Computed values

r2SCAN-L run on mercuric fluoride (HgF2) (Fm-3m, cubic) finished: conventional cell volume (12 atoms) = 173.6 Å³
r2SCAN run on Tc3Ti2Ba (P4/nmm, tetragonal) finished: cell volume V = 269.5 Å³, number of formula units Z = 2
r2SCAN run on PdMg2La (Cmcm, orthorhombic) finished: conventional cell volume (Z = 4) = 380.6 Å³
r2SCAN run on W9C (Pmmn) finished: cell volume V (Z = 2) = 298.8 Å³
r2SCAN+U+rVV10 run on CrRb3Cl7 (P4/mbm, tetragonal) finished: cell volume V = 618.4 Å³, number of atoms in the cell = 22, volume per atom = 28.11 Å³
r2SCAN run on SnPtBa (Pnma, orthorhombic) finished: volume of the conventional unit cell (12 atoms) = 316.7 Å³
PBE run on Al6P5As (Pmm2, orthorhombic) finished: unit-cell volume (12 atoms) = 255.4 Å³
GFN1-xTB (tight binding) run on rock salt aluminum arsenide (Fm-3m, cubic) finished: volume of the unit cell (Z = 4) = 132.4 Å³, volume per atom = 16.55 Å³
MACE-MPA-0 (machine-learned potential) run on RuCo2Rh3Al6 (Pmm2) finished: conventional cell volume (12 atoms) = 155.2 Å³
SevenNet-l3i5 (machine-learned potential) run on NiCo4Fe4Re (P4mm, tetragonal) (remark: doubtful: it relaxed to a cell whose proportions differ from the given one's by over 8%) finished: unit cell volume = 112.8 Å³, number of formula units Z = 1
r2SCAN run on AgAlSi2O6 (C2/c) finished: volume of the conventional unit cell (40 atoms) = 522.8 Å³
r2SCAN+rVV10 run on W2SeTe3 (P21/m) finished: conventional cell volume = 296.2 Å³, number of atoms in the cell = 12
LDA run on Cd2YCa (Fm-3m, cubic) finished: volume of the conventional unit cell (16 atoms) = 392.8 Å³
rev-vdW-DF2 run on TlTaOBr4 (C2) finished: unit cell volume = 379.3 Å³, number of formula units Z = 2
PET-OMat-S (machine-learned potential) run on RuLiCl6 (P-1, triclinic) finished: cell volume = 190.8 Å³, number of atoms in the cell = 8, volume per atom = 23.85 Å³
PBEsol run on Hf3SbN (Pm-3m, cubic) finished: cell volume (5 atoms) = 86.50 Å³